Simulation summary

crystal  space group  case  method  remark  result
UWO<sub>5</sub>  P222<sub>1</sub>  -  r2SCAN+U  -  absolute value of the spin moment μ<sub>S</sub> at the U site (SOC included) 0.86 μ_B; absolute value of the spin moment μ<sub>S</sub> at the W site (SOC included) 0.31 μ_B; net μ<sub>spin</sub> (SOC) 0.49 μB per formula unit
VRh<sub>4</sub>CuGa<sub>2</sub>  P4/mmm  -  r2SCAN + SOC  -  spin-only saturation magnetization μ₀M_s 0.08 T
Ti<sub>3</sub>AlB<sub>4</sub>  Pmmm  -  DFT-r2SCAN  -  PDOS(E<sub>F</sub>) of titanium 3d orbitals per eV per atom of Ti 0.71; PDOS(E<sub>F</sub>) of aluminum 3p orbitals per eV per atom of Al 0.087; PDOS(E<sub>F</sub>) of boron 2p orbitals per eV per atom of B 0.077
Li2(BF4)F  I41/amd  electrons  r2SCAN + SOC  -  thermopower at 600 K for a doping level of 1e+18 cm⁻³ -539 μV/K; thermopower at 600 K for a doping level of 1e+19 cm⁻³ -343 μV/K; thermopower at 600 K for a doping level of 1e+20 cm⁻³ -159 μV/K; thermopower at 600 K for a doping level of 1e+21 cm⁻³ -44 μV/K
CsAuF<sub>4</sub>  Immm  holes  HSE06 + SOC  -  thermopower at 600 K for a doping level of 1e+18 cm⁻³ 729 μV/K; thermopower at 600 K for a doping level of 1e+19 cm⁻³ 531 μV/K; thermopower at 600 K for a doping level of 1e+20 cm⁻³ 332 μV/K; thermopower at 600 K for a doping level of 1e+21 cm⁻³ 133 μV/K
TlMg<sub>2</sub>InCl<sub>6</sub>  C2/c  -  r2SCAN+rVV10  -  mean Bader effective charge Q<sub>B</sub> of Tl 0.76 e; mean Bader effective charge Q<sub>B</sub> of Mg 1.73 e; mean Bader effective charge Q<sub>B</sub> of In 0.80 e; mean Bader effective charge Q<sub>B</sub> of Cl -0.84 e
Pd<sub>3</sub>Bi<sub>2</sub>Te<sub>2</sub>  C2/m  -  r2SCAN+rVV10  -  current spin polarisation (positive for majority spin) 0.00 %; square root of the Fermi-surface average of v_F² 6.10 10⁵ m/s; minimum plasma energy ħω_p over all directions 3.27 eV; resistivity × mean free path (ρλ) 27.3 10⁻¹⁶ Ω m²; resistivity–mean free path product along the most favorable axis 25.4 10⁻¹⁶ Ω m²; (ρλ)_max (worst axis) 28.7 10⁻¹⁶ Ω m²
Sr<sub>8</sub>RhPdAu<sub>2</sub>  P2/m  -  DFT-r2SCAN  -  ρλ along the worst axis 54.6 ×10⁻¹⁶ Ω m²
TaCu<sub>2</sub>Zn<sub>3</sub> (110)  P4/mmm  d<sub>slab</sub> = 4.0 Å  HSEsol+SOC  -  work function Φ 4.36 eV
Be2Ge2As3P  C2  P on As's site, site 4c at 0.25 0.24 0.22, in the growth that favours it most  r2SCAN with HSE06 band edges  -  formation energy in the 0 charge state with the Fermi level at the valence band maximum 0.04 eV
pyrite-type SiN<sub>2</sub>  -  uniaxial strain ∥ [111]: +2%  DFT (LDA)  -  minimum optical phonon frequency ω<sub>min</sub> at the Γ point (imaginary modes negative) 403.4 cm^-1; mean clamped-ion dielectric constant 5.518; long-wavelength index of refraction (isotropic average) 2.349; birefringence n<sub>∥</sub> − n<sub>⊥</sub> relative to the optic axis 0.029
GaSeTe  P1  -  DFT-r2SCAN  -  polycrystalline shear wave velocity 1.762 km s⁻¹; elastic Debye temperature θ<sub>D</sub> 191.2 K
Cs<sub>2</sub>Cu<sub>2</sub>ThSe<sub>4</sub>  C2/m  -  r2SCAN+rVV10 shifted to the HSE06 gap  -  theoretical optical absorption onset relative to E<sub>g</sub> 0.47 eV; threshold energy for direct absorption of 10 per micrometer 3.23 eV; linear absorption coefficient (direct transitions, 589 nm) 1.1 per μm; limiting efficiency of a 0.5-micrometre-thick solar cell based on the direct absorption spectrum 15.9 %
NbAg<sub>2</sub>  Immm  using the NbPd<sub>2</sub> cell parameters  DFT-r2SCAN  -  near-Fermi-level density of states (DOS, window half-width ≈ 0.2 eV) 0.560 states/eV per atom; average v<sub>F</sub> 4.139 10⁵ m/s
Y<sub>6</sub>PtSe<sub>3</sub>S<sub>2</sub>  C2/m  -  DFT-r2SCAN  -  mean Bader effective charge Q<sub>B</sub> of Y 1.76 e; mean Bader effective charge Q<sub>B</sub> of Pt -2.48 e; mean Bader effective charge Q<sub>B</sub> of Se -1.55 e; mean Bader effective charge Q<sub>B</sub> of S -1.71 e
Li6Bi7Te14  P-3m1  -  r2SCAN+rVV10  -  atomic volume 29.8 Å^3/atom
KAlH<sub>4</sub>P<sub>4</sub>O<sub>14</sub>  P-1  -  r2SCAN+rVV10  -  mean Bader effective charge Q<sub>B</sub> of K 0.90 e; mean Bader effective charge Q<sub>B</sub> of Al 2.63 e; mean Bader effective charge Q<sub>B</sub> of H 0.68 e; mean Bader effective charge Q<sub>B</sub> of P 3.90 e; mean Bader effective charge Q<sub>B</sub> of O -1.56 e
RaSb<sub>2</sub>O<sub>6</sub>  P-31m  -  DFT-PBEsol  -  elastic constant C<sub>13</sub> 50.10 GPa; elastic constant C<sub>33</sub> 105.3 GPa; elastic constant C<sub>44</sub> 33.96 GPa; VRH Poisson's ratio 0.309; v<sub>L</sub> (polycrystal) 4.778 km s⁻¹; polycrystalline shear wave velocity 2.513 km s⁻¹
AlSb  P4<sub>2</sub>/mnm  holes  HSE06 + SOC  -  maximum power factor divided by relaxation time at 300 K with a Seebeck coefficient magnitude of at least 100 μV/K 3.6 ×10¹⁰ W/(m K² s); maximum power factor divided by relaxation time at 900 K with a Seebeck coefficient magnitude of at least 100 μV/K 27 ×10¹⁰ W/(m K² s)
NaY(PO4)F  C2/m  F vacancy  DFT-HSE06  further charges may be stable  (0/+) CTL above the VBM 5.73 eV; (0/+) CTL below the CBM 1.79 eV; (−/0) CTL above the VBM 6.57 eV; (−/0) CTL below the CBM 0.95 eV
KAsO<sub>3</sub>  P2<sub>1</sub>2<sub>1</sub>2<sub>1</sub>  -  r2SCAN shifted to the HSE06 gap  -  refractive index n along [100] at λ = 589 nm 1.58; n (E ∥ b, λ = 589 nm) 1.65; c-axis refractive index at 589 nm 1.61
MgCd3Te4  P-43m  (110) surface, ending in MgCdTe2 over Cd2Te2, from the bulk band edges  DFT-HSE06  -  CBM depth below vacuum 3.90 eV
monoclinic HfO<sub>2</sub>  P2<sub>1</sub>/c  point defect In<sub>Hf</sub>  DFT-HSE06  -  spin magnetic moment in the 0 charge state 1 μ_B; spin magnetic moment in the -1 charge state 0 μ_B
Li<sub>2</sub>O<sub>2</sub>  P-62m  electrons  HSE06 + SOC  -  thermopower at 300 K for a doping level of 1e+18 cm⁻³ -640 μV/K; thermopower at 300 K for a doping level of 1e+19 cm⁻³ -442 μV/K; thermopower at 300 K for a doping level of 1e+20 cm⁻³ -252 μV/K; thermopower at 300 K for a doping level of 1e+21 cm⁻³ -102 μV/K